1. rutile germanium dioxide, under biaxial strain of -1% in the (110) plane: PET-OMAD-S (machine-learned potential) E_strain 3.880 meV atom⁻¹, ⟨σ∥⟩ (tension positive) -6.707 GPa
2. hexagonal Hf3LaN4 (#194): r²SCAN volume per atom 12.9 Å^3/atom
3. monoclinic AlInBSb3 (#8): r²SCAN enthalpy of formation 0.07 eV/atom
4. orthorhombic Al5Ir2Y (#71): r²SCAN Fermi-level DOS including spin-orbit effects 0.42 per eV per atom, binding energy per atom relative to free atoms (SOC included) 5.16 eV/atom
5. CdZnSn2As4 (I-4): r2SCAN+rVV10 lattice thermal conductivity κa at 300 K from r2SCAN BTE calculations 10.27 W m-1 K-1, lattice thermal conductivity along the b axis at 300 K (BTE, r2SCAN) 10.27 W m-1 K-1, κL along c at 300 K (r2SCAN-BTE) 10.30 W m-1 K-1, phonon mean free path at 50% cumulative lattice thermal conductivity at 300 K (BTE, r2SCAN) 272.2 nm, isotropic average of the lattice thermal conductivity tensor at 300 K without isotopic disorder (phonon Boltzmann equation, r2SCAN meta-GGA) 10.44 W m-1 K-1, Γ_4ph/Γ_total of heat-carrying phonons at 300 K (r2SCAN, BTE) 15.0 %
6. CaMg14NiO16 (Pmmm), at 300 K: r2SCAN+U phononic part of the thermal conductivity for heat flow along the crystallographic a axis 23 W m-1 K-1, lattice contribution to the b-axis thermal conductivity 23 W m-1 K-1, c-axis lattice thermal conductivity 24 W m-1 K-1
7. monoclinic Zr3Hf4N8 (#12): RPBE RPBE ΔE_ads(*C) 3.09 eV
8. tetragonal TlHCl (#139): LDA calculated electronic band gap 3.22 eV